First-principles data

double perovskite Sr2NiWO6 (No. 87) / r2SCAN+U / cell volume V 245.8 Å³ / number of atoms in the cell 20
TaInO2 (No. 187) / DFT (PBEsol) / cell volume V 54.61 Å³ / number of atoms in the cell 4 / volume per atom 13.65 Å³
monoclinic Cu2GeS3 (Cc) / HSEsol / cell volume V 431.0 Å³ / number of formula units Z 4
MgTiPt4Ga2 (No. 38) / DFT (PBEsol) / cell volume V 242.7 Å³ / number of atoms in the cell 16